First-principles data

According to RPA@r2SCAN, CrRh<sub>2</sub> (space group I4/mmm) has a formation energy from the elements of -0.1 eV per atom.
At the DFT-LDA level, TiPt2Se6 (space group C2/m) shows a formation energy from the elements of -0.6 eV per atom.
According to r²SCAN, Li<sub>2</sub>CuF<sub>6</sub> (space group P4<sub>2</sub>/mnm) has a formation energy from the elements of -2.2 eV per atom.
At the r²SCAN level, Ag<sub>2</sub>PdRuF<sub>8</sub> (space group P-1) shows a formation energy from the elements of -1.6 eV per atom.
At the rVV10 level, Au<sub>3</sub>SF<sub>2</sub> (space group Immm) shows a formation energy from the elements of -0.4 eV per atom.
According to r2SCAN+U+rVV10, Ca<sub>7</sub>MnTaW<sub>7</sub>O<sub>32</sub> (space group P1) has a formation energy from the elements of -2.8 eV per atom.
At the r2SCAN+rVV10 level, CuAs<sub>7</sub>PS<sub>7</sub>Cl (space group P2<sub>1</sub>/c) shows a formation energy from the elements of -0.2 eV per atom.
According to r²SCAN, AcPaMoO<sub>6</sub> (space group Pc) has a formation energy from the elements of -3.1 eV per atom.
According to r²SCAN, Ba2Cu2AsP (space group P-6m2) has a formation energy from the elements of -0.9 eV per atom.
At the r2SCAN+rVV10 level, Fe4Ni5 (space group I4/mmm) shows a formation energy from the elements of -0.1 eV per atom.
At the r2SCAN+rVV10 level, PtGa<sub>2</sub>I<sub>4</sub>Cl<sub>4</sub> (space group C2/m) shows a formation energy from the elements of -0.8 eV per atom.
According to r²SCAN, TiWB (space group Fmmm) has a formation energy from the elements of -0.5 eV per atom.
At the MACE-MPA-0 (machine-learned potential) level, Cu<sub>2</sub>Ni<sub>2</sub>InSb (space group Imm2) (superlattice with 1/1 periodicity) shows a formation energy from the elements of 0.0 eV per atom.
According to DFT-LDA, Zr<sub>3</sub>Sb<sub>2</sub>O<sub>3</sub> (space group Cmcm) (remark: doubtful: it includes the strain energy of another functional's geometry) has a formation energy from the elements of -1.9 eV per atom.
At the r2SCAN+rVV10 level, C<sub>10</sub>H<sub>14</sub>LiN<sub>5</sub>O<sub>3</sub> (space group P-1) shows a formation energy from the elements of -0.2 eV per atom.
According to r2SCAN+U, MgFeGaO<sub>4</sub> (space group Imma) has a formation energy from the elements of -2.3 eV per atom.